DFT results

With r2SCAN with spin–orbit coupling, we obtain for MgHfN2 (I41/amd) an intrinsic thermopower at 600 K of -420 uV/K and an intrinsic thermopower at 900 K of -298 uV/K.
Calculations on Nb3Ge(100) [Pm-3n] on top of BN(0001) [P63/mmc], fit 2 with r2SCAN+rVV10 (remark: this method failed a lab check: work of separation) yield a work of separation of 0.522 J/m².
With r2SCAN+U, we obtain for CuNi2AsO6 (P1) a formation energy of -1.14 eV per atom.
Calculations on ZrNAt (Pmmn) with r2SCAN+rVV10 shifted to the HSE06 gap yield a zero-frequency electronic refractive index of 2.58, an ε_inf of 6.65, a n(589 nm) of 2.77, a Δn (long-wavelength limit) of 0.317, a birefringence (λ = 589 nm) of 0.499 and a direct absorption edge (α = 1 μm⁻¹) of 2.06 eV.
Calculations on La5ZnGa4 (P4/mmm) with r2SCAN meta-GGA yield a 5d-projected local density of states at the Fermi level per eV per lanthanum atom of 0.89, a 4f-projected local density of states at the Fermi level per eV per lanthanum atom of 0.11, a 3d-projected local density of states at the Fermi level per eV per zinc atom of 0.019, a 4s-projected local density of states at the Fermi level per eV per gallium atom of 0.042 and a 4p-projected local density of states at the Fermi level per eV per gallium atom of 0.44.
With r2SCAN meta-GGA, we obtain for SrTcF6 (R-3m) a formation energy of -3.17 eV per atom.
With r2SCAN+rVV10, we obtain for NpS2Cl2 (C2/m) a monolayer EA of 5.32 eV, a layer thickness between outermost atomic planes of 4.04 Å, a layer-to-layer distance in the crystal of 6.11 Å and a nearest atom-pair distance across the interlayer gap of 3.36 Å.
Calculations on a Sr-site vacancy (VSr) in Sr2ScSbO6 (P21/c) with r2SCAN with HSE06 band edges yield a number of unpaired spins in charge state -1 of 1 and a number of unpaired spins in charge state -2 of 0.00.
Calculations on W3GaC2 (P63/mmc) with DFT (PBEsol) yield a compression modulus of 260 GPa.
Calculations on LiIrB (Fddd) with r2SCAN meta-GGA yield a real part ε1 of the complex permittivity for 633 nm light of 11 and an imaginary relative permittivity (2nk) at 633 nm of 16.
With r2SCAN+rVV10, we obtain for Rb3VTeSe3 (R3m) a Te 5p orbital occupancy per atom of 4.9, an occupied Te 5p band center relative to the valence band maximum of -1.03 eV, a Se 4p orbital occupancy per atom of 4.8 and an occupied Se 4p band center relative to the valence band maximum of -1.50 eV.
With r2SCAN meta-GGA, we obtain for Li4Ce3Sn4 (Immm) an absolute value of the spin moment μS at the Ce site (SOC included) of 1.00 μB.
With r2SCAN+rVV10, we obtain for a-Hf15.5Si11.7Al3.8Y3.5O65.5 (remark: a learned potential made the glass; this method failed its lab check; its conductivities tend to be low) an Allen–Feldman thermal conductivity κAF at room temperature of 0.694 W/(m·K) and a thermal diffusivity at room temperature of 0.306 mm²/s.
With r2SCAN+rVV10, we obtain for AuSbTe4 (C2/m) a DOS at the Fermi level (SOC included) of 0.31 per eV per atom.
Calculations on Ca2ScO3 (Immm) with r2SCAN meta-GGA yield a principal component of the electric field gradient at the calcium site of 1.12 ×10²¹ V/m², an electric field gradient asymmetry η at the calcium nucleus of 0.66, a Ca quadrupolar coupling constant CQ (absolute value) of 1.10 MHz, a highest NQR transition frequency for Ca of 0.225 MHz, a principal component of the electric field gradient at the scandium site of 2.72 ×10²¹ V/m² and an electric field gradient asymmetry η at the scandium nucleus of 0.33.
Calculations on Fe3PtSb8 (P2/m) with HSE06 hybrid DFT yield a calculated electronic band gap of 0.00 eV.